Computed values

crystal  space group  functional  result
Sr<sub>4</sub>AlTaO<sub>8</sub>  C2/m  DFT (PBE)  unit-cell volume (Z = 2) 391.9 Å³
RbV<sub>3</sub>O<sub>6</sub>  P-1  r2SCAN+U  unit cell volume (10 atoms) 150.7 Å³
Ca3Zn2Ge4  C2/m  r2SCAN meta-GGA  unit cell volume (Z = 2) 380.7 Å³
TeS<sub>2</sub>  Pbcn  r2SCAN+rVV10  cell volume (Z = 4) 342.8 Å³
C<sub>6</sub>H<sub>13</sub>Cl<sub>2</sub>NO<sub>2</sub>PtS  P-1  r2SCAN+rVV10  unit cell volume 554.3 Å³; number of formula units Z 2; volume per atom 10.66 Å³
CaLa<sub>2</sub>InN  P4/mmm  r2SCAN meta-GGA  volume of the unit cell 130.8 Å³; number of atoms in the cell 5
PbSe<sub>4</sub>  P1  r2SCAN+rVV10  unit cell volume (10 atoms) 285.9 Å³
c-BP  -  PET-OMat-S (machine-learned potential)  unit-cell volume 93.93 Å³; number of formula units Z 4; volume per atom 11.74 Å³
ReRh<sub>2</sub>Ir  I4/mmm  r2SCAN meta-GGA  unit cell volume 112.0 Å³; number of atoms in the cell 8
Ta6GaPb  Pm-3  MACE-MPA-0 (machine-learned potential)  unit cell volume (Z = 1) 143.2 Å³
HfTaC  R3m  DFT-LDA  cell volume (hexagonal axes) 129.6 Å³; number of formula units Z 3
PbSnPoTe  R3m  r2SCAN+rVV10  unit cell volume (hexagonal axes, Z = 3) 410.5 Å³